Computed values

Q: What does r2SCAN with spin–orbit coupling give for C11H14BrNO2 in P-1?
A: The valence-band spin splitting is 0.00 meV, the valence-band spin-splitting constant is 0.00 eV Å, the CB spin splitting is 0.00 meV and the k-linear conduction-band spin-splitting coefficient is 0.00 eV Å.

Q: What does r2SCAN with spin–orbit coupling give for delafossite ScAgO$_{2}$?
A: The valence-band spin splitting is 0.00 meV, the valence-band spin-splitting constant is 0.00 eV Å, the CB spin splitting is 0.00 meV and the k-linear conduction-band spin-splitting coefficient is 0.00 eV Å.

Q: What does r2SCAN with spin–orbit coupling give for monoclinic C$_{10}$H$_{12}$Br$_{4}$N$_{2}$Pb in C2/m?
A: The valence-band spin splitting is 0.00 meV, the valence-band spin-splitting constant is 0.00 eV Å, the CB spin splitting is 0.00 meV and the k-linear conduction-band spin-splitting coefficient is 0.00 eV Å.

Q: What does r2SCAN with spin–orbit coupling give for monoclinic ThMgNa$_{2}$S$_{4}$ in P2/m?
A: The valence-band spin splitting is 0.00 meV, the valence-band spin-splitting constant is 0.00 eV Å, the CB spin splitting is 0.00 meV and the k-linear conduction-band spin-splitting coefficient is 0.00 eV Å.